Mg6Ag2Zn in P-3m1; r²SCAN; colour CIELAB (L*): 93; colour CIELAB (a*): -1; colour CIELAB (b*): 1; colour CIELAB (C*): 1
ScRh5 in Cmmm; r²SCAN; colour CIELAB (L*): 87; colour CIELAB (a*): 0.00; colour CIELAB (b*): 2; colour CIELAB (C*): 2
SnNb5Se8 in C2/m; r²SCAN; colour CIELAB (L*): 72; colour CIELAB (a*): 1; colour CIELAB (b*): 9; colour CIELAB (C*): 9
PtInAl in Pnma; r²SCAN; colour CIELAB (L*): 81; colour CIELAB (a*): 0.00; colour CIELAB (b*): 2; colour CIELAB (C*): 2
YScSe2 in R-3m; r²SCAN; colour CIELAB (L*): 75; colour CIELAB (a*): 2; colour CIELAB (b*): 48; colour CIELAB (C*): 49
YNbGa in P4/nmm; r²SCAN; colour CIELAB (L*): 77; colour CIELAB (a*): 1; colour CIELAB (b*): 2; colour CIELAB (C*): 2
CaLa2N2 in Immm; r²SCAN; colour CIELAB (L*): 48; colour CIELAB (a*): 11; colour CIELAB (b*): -11; colour CIELAB (C*): 16
Sc4Cu3Ga in R-3m; r²SCAN; colour CIELAB (L*): 69; colour CIELAB (a*): 4; colour CIELAB (b*): -1; colour CIELAB (C*): 4
Sn2Sb2Te5 in P-3m1; r2SCAN+rVV10; colour CIELAB (L*): 86; colour CIELAB (a*): 1; colour CIELAB (b*): -3; colour CIELAB (C*): 3
Mg2Rh5Si2As in P4/mbm; r²SCAN; colour CIELAB (L*): 79; colour CIELAB (a*): -2; colour CIELAB (b*): 3; colour CIELAB (C*): 3
Sc3Ni2 in R-3; r²SCAN; colour CIELAB (L*): 79; colour CIELAB (a*): -1; colour CIELAB (b*): 5; colour CIELAB (C*): 5
BaCu5In2 in Immm; r²SCAN; colour CIELAB (L*): 87; colour CIELAB (a*): 1; colour CIELAB (b*): 13; colour CIELAB (C*): 13
Hf3Co2Ir in Cmmm; r²SCAN; colour CIELAB (L*): 72; colour CIELAB (a*): 1; colour CIELAB (b*): -4; colour CIELAB (C*): 4
TiTaS3 in P2_1/m; r²SCAN; colour CIELAB (L*): 63; colour CIELAB (a*): 0.00; colour CIELAB (b*): -1; colour CIELAB (C*): 1
Ti2NbMo in Cmcm; r²SCAN; colour CIELAB (L*): 79; colour CIELAB (a*): 3; colour CIELAB (b*): 4; colour CIELAB (C*): 5
AuSb in P6_3/mmc; r²SCAN; colour CIELAB (L*): 86; colour CIELAB (a*): -1; colour CIELAB (b*): 5; colour CIELAB (C*): 5